Task: estimate the HSE06 result for Na2V2Br5Cl in Amm2 (remark: not the ground state).
Answer: lowest optical phonon at the zone centre (negative if imaginary) -62.26 cm⁻¹

Q: What does r2SCAN give for the (101) surface of HoCo2Si2 in I4/mmm (half a plane of Ho termination above Co)?
A: The outer atoms move out from slab middle (Ho) is -0.21 Å.

Q: What does r²SCAN+rVV10 give for LiSnBi3 in R-3m?
A: The net moment is 0.00 μB per atom.

Task: estimate the LDA result for BaZn3Ga2 in Cmcm.
Answer: density 6.85 g/cm³, energy above competing phases 83 meV/atom and states at Fermi level 0.26 per eV per atom

Task: estimate the r2SCAN result for TiMo2GaC2 in P63/mmc.
Answer: density 7.676 g/cm³, mean distance to the nearest neighbour 2.228 Å, lattice constant a 2.995 Å, lattice constant c 18.57 Å and mean distance from the Ga site to its 12 nearest neighbours 2.875 Å

Q: What does r2SCAN give for CuAuF6 in P21/c?
A: The elastic constant (C46) is -3.5 GPa.

Task: estimate the LDA result for MnGeP2 in I-42d.
Answer: volume 17.4 Å³ per atom

Task: estimate the PBEsol result for BaSiO3 in R-3m (temperature: 300).
Answer: lattice thermal conductivity in its best direction at 300 K by the Boltzmann equation in PBEsol 8.26 W/(m K), mean lattice thermal conductivity with one isotope of each element at 300 K by the Boltzmann equation in PBEsol 6.52 W/(m K), share of the heat-carrying phonons' scattering that is by four-phonon collisions at 300 K by the Boltzmann equation in PBEsol 3.8 %, free path beyond which half of the heat is carried at 300 K by the Boltzmann equation in PBEsol 50.0 nm, lattice thermal conductivity along a at 300 K by the Boltzmann equation in PBEsol 5.62 W/(m K) and lattice thermal conductivity along b at 300 K by the Boltzmann equation in PBEsol 5.62 W/(m K)

Q: What does r²SCAN+rVV10 give for La4AsS3 in Pm-3m?
A: The field gradient Vzz (As) is 0.00 ×10²¹ V/m², the field gradient Vzz (S) is 0.53 ×10²¹ V/m², the field gradient's asymmetry (S) is 0.00, the quadrupole coupling size (S) is 0.892 MHz and the highest NQR line (S) is 0.446 MHz.

Q: What does r2SCAN give for Sr2PO3N in Pnma?
A: The energy of formation is -2.65 eV per atom.

Q: What does optB86b-vdW give for TbB4 in P4/mbm?
A: The energy of formation is -0.64 eV per atom.

Task: estimate the r2SCAN result for AlTc3O12 in R3c.
Answer: mean Bader basin volume (Al) 3.2 Å³, mean Bader basin volume (Tc) 11.2 Å³ and mean Bader basin volume (O) 17.4 Å³

Task: estimate the r²SCAN+U result for CaBiNiO(PO4)2 in Pnma.
Answer: volume 12.8 Å³ per atom

Task: estimate the MACE-MPA-0 (machine-learned potential) result for MgYIr2Ga2 in P-3m1 ((0001) biaxial strain, ε_∥ = +2%, ε_⊥ = 0).
Answer: energy relative to the unstrained cell 12.68 meV/atom and mean in-plane stress, positive in tension 5.434 GPa

Q: What does r2SCAN give for La2Th in I4/mmm?
A: The electrons per atom (filled shells, Th 5f) is 0.4 and the band centre from the Fermi level (filled shells, Th 5f) is -0.69 eV.

Q: What does r²SCAN+rVV10 with HSE06 band edges give for AgBr (111) deposited on hexagonal CdS (10-10)?
A: The valence offset (film less substrate) is 0.156 eV and the conduction offset (film less substrate) is -0.0911 eV.